YPd2In in P63/mmc, no. 194 | r2SCAN | cell volume V (16 atoms): 319.5 Å³ | volume per atom: 19.97 Å³
TaNbP2 in Pmm2, no. 25 | PET-OMat-S (machine-learned potential) | volume of the conventional unit cell: 64.25 Å³ | number of formula units Z: 1
LuBi2O4Cl in P4/mmm | r2SCAN | cell volume: 131.3 Å³ | number of atoms in the cell: 8 | volume per atom: 16.41 Å³
scandium aluminate in Pmn21, no. 31 | BLYP | volume of the conventional unit cell (Z = 2): 171.7 Å³
(N2)(N2O4) in P42/mnm, no. 136 | r²SCAN+rVV10 | unit cell volume: 244.0 Å³ | number of atoms in the cell: 16
IrF4 in Fdd2 | CHGNet 0.3.0 (machine-learned potential) (remark: doubtful: it relaxed to a cell whose proportions differ from the given one's by over 8%) | cell volume V (Z = 8): 566.2 Å³ | volume per atom: 14.15 Å³
NiPt3Ge2Si2 in Pm, no. 6 | PBE | cell volume: 123.0 Å³ | number of formula units Z: 1
Ce6B2C3Br3 in P2/m | r2SCAN | unit-cell volume (14 atoms): 307.6 Å³
Co3PdSi4 in R3, no. 146 | SevenNet-l3i5 (machine-learned potential) | conventional cell volume (hexagonal axes, Z = 3): 281.9 Å³
FrCrS2 in R-3m | HSE06 | cell volume V (hexagonal axes): 285.1 Å³ | number of formula units Z: 3
W2Mo2S3Se5 in Pm | GFN1-xTB (tight binding) | volume of the conventional unit cell (12 atoms): 221.9 Å³ | volume per atom: 18.49 Å³
Ru6Al5Si in Cmmm, no. 65 | SevenNet-l3i5 (machine-learned potential) | volume of the conventional unit cell (Z = 2): 321.4 Å³